Calculated properties

| formula | symmetry | method | lattice vibrational entropy at 50 K [J/(mol K)] | lattice vibrational entropy at 100 K [J/(mol K)] | lattice vibrational entropy at 200 K [J/(mol K)] | lattice vibrational entropy at 298 K [J/(mol K)] | lattice vibrational entropy at 600 K [J/(mol K)] | lattice vibrational entropy at 1000 K [J/(mol K)] |
|---|---|---|---|---|---|---|---|---|
| tetragonal In₄GeSb₂Te | I4̄2m, #121 | r2SCAN+rVV10 | 68.0 | 154.4 | 272.8 | 348.0 | 484.8 | 586.4 |
| BaIn2O4 | Pnma | r²SCAN | 11.9 | 44.1 | 110.6 | 165.2 | 275.8 | 362.6 |
| tetragonal Fr₂PdCl₅ | P4/mmm, #123 | r2SCAN+rVV10 | 69.6 | 149.6 | 262.4 | 336.8 | 472.8 | 573.6 |
| FeSbO2F2 | C2/c | r2SCAN+U | 9.0 | 33.6 | 87.6 | 132.6 | 225.6 | 299.4 |
| rhombohedral Ca₂BiSbO₆ | R3, #146 | r²SCAN | 17 | 58 | 147 | 221 | 376 | 499 |
| Bi5CuS8 | C2 | r²SCAN | 102 | 231 | 424 | 552 | 790 | 966 |
| tetragonal Zr₃Cu₄Si₆ | I4/mmm, #139 | r²SCAN | 16 | 82 | 224 | 333 | 546 | 708 |
| tetragonal YBi₂O₄Br | P4/mmm, #123 | r²SCAN | 26.4 | 76.0 | 159.2 | 223.2 | 350.4 | 449.6 |